DFT results

| Formula | Space group | Case | Theory | Result |
|---|---|---|---|---|
| CuSiAsS | R3m | - | PET-OMAD-S (machine-learned potential) | frequency of the lowest Γ-point optical mode (negative values denote imaginary frequencies) 66.01 cm-1; direction-averaged CLTE at 300 K 7.569 ×10⁻⁶ K⁻¹; basal-plane linear expansion coefficient α⊥ at 300 K 4.996 ×10⁻⁶ K⁻¹; linear thermal expansivity along c at 300 K 12.72 ×10⁻⁶ K⁻¹; Grüneisen parameter at 300 K 0.957; constant-pressure heat capacity at 300 K 88.76 J/(mol K) |
| ordered Al0.5Ga0.5N | Pmc2_1, #26 | - | PBEsol | frequency of the lowest Γ-point optical mode (negative values denote imaginary frequencies) 140.1 cm-1; direction-averaged CLTE at 300 K 3.407 ×10⁻⁶ K⁻¹; Grüneisen parameter at 300 K 0.796; constant-pressure heat capacity at 300 K 33.12 J/(mol K); S at 298.15 K 26.82 J/(mol K) |
| Au5Ca | F-43m, #216 | - | r2SCAN | molar heat capacity at constant volume at 50 K 91.2 J/(mol K); molar heat capacity at constant volume at 100 K 126.6 J/(mol K); molar heat capacity at constant volume at 200 K 142.8 J/(mol K); molar heat capacity at constant volume at 298 K 146.4 J/(mol K); molar heat capacity at constant volume at 600 K 148.8 J/(mol K); molar heat capacity at constant volume at 1000 K 149.4 J/(mol K) |
| KAgInBr6 | P312 | - | r²SCAN+rVV10 | distance to the convex hull 63 meV per atom; cohesive energy per atom 2.68 eV per atom; Fermi-level density of states 0.74 per eV per atom; γ_bare 15.57 mJ/(mol K²); calculated density 4.20 g/cm^3 |
| NiIr | Cm | - | r2SCAN | distance to the convex hull 73 meV per atom; cohesive energy per atom 5.84 eV per atom; Fermi-level density of states 1.22 per eV per atom; γ_bare 5.74 mJ/(mol K²); calculated density 16.5 g/cm^3; formation energy E_f calculated with spin–orbit coupling (SOC) 0.040 eV per atom |
| HgCu2GeSe3S | Cm, #8 | - | r2SCAN | distance to the convex hull 11 meV per atom; cohesive energy per atom 3.15 eV per atom; Fermi-level density of states 0.003 per eV per atom; γ_bare 0.048 mJ/(mol K²); calculated density 6.22 g/cm^3; formation energy E_f calculated with spin–orbit coupling (SOC) -0.319 eV per atom |
| CoNi6Pt | P-6m2 | - | r2SCAN | distance to the convex hull 63 meV per atom; cohesive energy per atom 4.78 eV per atom; Fermi-level density of states 1.49 per eV per atom; γ_bare 28.16 mJ/(mol K²); calculated density 11.16 g/cm^3; formation energy E_f calculated with spin–orbit coupling (SOC) 0.009 eV per atom |
| CuSrGe3 | I4mm, #107 | - | r2SCAN | distance to the convex hull 42 meV per atom; cohesive energy per atom 3.80 eV per atom; Fermi-level density of states 0.20 per eV per atom; γ_bare 2.40 mJ/(mol K²); calculated density 6.15 g/cm^3 |
| CoV2O10P2 | P2_1/c, #14 | - | r²SCAN+U | vibrational contribution to the entropy at 50 K 10 J/(mol K); vibrational contribution to the entropy at 100 K 48 J/(mol K); vibrational contribution to the entropy at 200 K 146 J/(mol K); vibrational contribution to the entropy at 298 K 232 J/(mol K); vibrational contribution to the entropy at 600 K 435 J/(mol K); vibrational contribution to the entropy at 1000 K 610 J/(mol K) |
| Ti3YN4 | P6_3/mmc, #194 | on the lattice of YHf3N4 | PBEsol+DMFT | coefficient of the T-linear term in the electronic heat capacity 11.704 mJ/(mol K²) |
| SrAl2GeO6 | C2/c | - | r2SCAN | vibrational contribution to the entropy at 50 K 15 J/(mol K); vibrational contribution to the entropy at 100 K 50 J/(mol K); vibrational contribution to the entropy at 200 K 122 J/(mol K); vibrational contribution to the entropy at 298 K 184 J/(mol K); vibrational contribution to the entropy at 600 K 324 J/(mol K); vibrational contribution to the entropy at 1000 K 443 J/(mol K) |
| IrRu2Si3 | P4/mmm, #123 | - | PBEsol+DMFT | coefficient of the T-linear term in the electronic heat capacity 7.710 mJ/(mol K²) |
| V2Cr2GaSe8 | Imm2, #44 | - | r2SCAN | distance to the convex hull 9 meV per atom; cohesive energy per atom 3.89 eV per atom; Fermi-level density of states 0.12 per eV per atom; γ_bare 3.5 mJ/(mol K²); calculated density 5.41 g/cm^3 |
| FeBa2O4 | P2_1/c, #14 | - | r²SCAN+U | molar heat capacity at constant volume at 50 K 43.4 J/(mol K); molar heat capacity at constant volume at 100 K 86.8 J/(mol K); molar heat capacity at constant volume at 200 K 127.4 J/(mol K); molar heat capacity at constant volume at 298 K 146.3 J/(mol K); molar heat capacity at constant volume at 600 K 165.9 J/(mol K); molar heat capacity at constant volume at 1000 K 171.5 J/(mol K) |
| BiNiZr | F-43m, #216 | - | r2SCAN | molar heat capacity at constant volume at 50 K 30.0 J/(mol K); molar heat capacity at constant volume at 100 K 55.8 J/(mol K); molar heat capacity at constant volume at 200 K 69.0 J/(mol K); molar heat capacity at constant volume at 298 K 72.3 J/(mol K); molar heat capacity at constant volume at 600 K 74.1 J/(mol K); molar heat capacity at constant volume at 1000 K 74.7 J/(mol K) |
| ordered Zr0.5Ti0.5Si | Pmc2_1, #26 | - | PBEsol+DMFT | coefficient of the T-linear term in the electronic heat capacity 1.492 mJ/(mol K²) |
| Sn3Hf | Cmmm, #65 | - | PET-MAD, harmonic, on a structure that the potential relaxed and DFT didn't | ω_upper/ω_lower of the lowest phonon gap (MLIP, 1 if none) 1; ZPE (MLIP) 20.5 meV per atom; MLIP vibrational entropy S_vib at 298 K 171.6 J/(mol K) |
| TiRu2Nb | P4/mmm, #123 | - | PBEsol+DMFT | coefficient of the T-linear term in the electronic heat capacity 10.832 mJ/(mol K²) |
| CuAg14Ge | Amm2 | - | r2SCAN | distance to the convex hull 59 meV per atom; cohesive energy per atom 2.94 eV per atom; Fermi-level density of states 0.31 per eV per atom; γ_bare 11.8 mJ/(mol K²); calculated density 10.08 g/cm^3 |
| Fe5Nb4Ge | P4/mmm, #123 | - | PBEsol+DMFT | coefficient of the T-linear term in the electronic heat capacity 102.7 mJ/(mol K²) |
| B33 AlZr | - | - | r2SCAN | molar heat capacity at constant volume at 50 K 9.4 J/(mol K); molar heat capacity at constant volume at 100 K 25.4 J/(mol K); molar heat capacity at constant volume at 200 K 40.4 J/(mol K); molar heat capacity at constant volume at 298 K 45.2 J/(mol K); molar heat capacity at constant volume at 600 K 48.6 J/(mol K); molar heat capacity at constant volume at 1000 K 49.4 J/(mol K) |
| Au3Pt2La | Imm2, #44 | - | r2SCAN | distance to the convex hull 0.0 meV per atom; cohesive energy per atom 4.97 eV per atom; Fermi-level density of states 0.18 per eV per atom; γ_bare 2.46 mJ/(mol K²); calculated density 15.96 g/cm^3; formation energy E_f calculated with spin–orbit coupling (SOC) -0.688 eV per atom |
| TiYN2 | R-3m, #166 | on the lattice of YHfN2 | PBEsol+DMFT | coefficient of the T-linear term in the electronic heat capacity 4.196 mJ/(mol K²) |
| L12 Al3Nb | - | - | PBEsol | frequency of the lowest Γ-point optical mode (negative values denote imaginary frequencies) 216.2 cm-1; direction-averaged CLTE at 300 K 12.41 ×10⁻⁶ K⁻¹; Grüneisen parameter at 300 K 2.012; constant-pressure heat capacity at 300 K 92.44 J/(mol K); S at 298.15 K 103.00 J/(mol K) |